compound & space group & method & remark & result \\
\hline
CaMoO4 & I41/amd & DFT-r2SCAN & - & magnetic moment per formula unit 0.00 μB \\
Ni2Ir4GaAl & P4/mmm & r2SCAN-L & another spin order may be lower & magnetic moment 3.55 μB/formula unit \\
KMnMoO4F & C2/c & DFT-r2SCAN & - & total spin moment 0.00 μB per formula unit \\
CuCr3O6 & R3 & r2SCAN+U & - & total magnetization per formula unit 7.0 μB \\
CsZnAuSe2 & Cmme & r2SCAN+rVV10 & - & total spin moment 0.00 μB/formula unit \\
Rb2AgNbS4 & I-4 & r2SCAN+rVV10 & - & net magnetic moment 0.00 μB/formula unit \\
EuCo2Ge2 & I4/mmm & HSEsol & - & net moment 7.03 μB/formula unit \\
Mn3PtPdNi7 & Pmmm & DFT-PBEsol & another spin order may be lower & magnetic moment 14.36 μB/formula unit \\
CsKMg2H2F4 & Pmmm & r2SCAN+rVV10 & - & net magnetic moment 0.00 μB/formula unit \\
Li3Cd2VO6 & C2/m & DFT-r2SCAN & - & magnetic moment per formula unit 0.00 μB \\
Cu4CoBr6F & Cm & r2SCAN+U & - & magnetic moment per formula unit 2.00 μB \\
Be2GeSiN4 & Pmn2_1 & DFT-HSE06 & - & magnetic moment per formula unit 0.00 μB \\
Sc2Mn2CSi2 & I4/mmm & DFT-r2SCAN & other calculations of this phase find no net moment & total magnetic moment 7.41 μB per formula unit \\
SrTi2Si2 & I4/mmm & DFT-r2SCAN & - & magnetic moment 0.00 μB/formula unit \\
BaLuCuFeO5 & P4mm & r2SCAN+U & - & total magnetic moment 0.00 μB per formula unit \\
BaAg8 & P4/mbm & DFT-r2SCAN & - & net magnetic moment 0.00 μB per formula unit \\
GeSiS3 & P2_1/c & DFT-r2SCAN & - & total magnetic moment 0.00 μB/formula unit \\
NaLaTa2O7 & I-4m2 & DFT-r2SCAN & - & net magnetic moment 0.00 μB/formula unit \\
Cs2TiSnMo2O8(AsO4)2 & P-1 & DFT-r2SCAN & - & net magnetic moment 0.00 μB per formula unit \\
Co4RhIr & P4/mmm & DFT-r2SCAN & - & magnetic moment 10.19 μB/formula unit \\
CrPt12Zn3 & P4/mmm & HLE17 & another spin order may be lower & magnetic moment 4.01 μB per formula unit \\
KGeVCl6 & P312 & DFT-r2SCAN & another spin order may be lower & net moment per formula unit 2.00 μB \\
RbInTe2 & I4/mcm & DFT-r2SCAN & - & magnetic moment 0.00 μB per formula unit \\
YInN2 & Fd-3m & DFT-r2SCAN & - & magnetic moment per formula unit 0.00 μB \\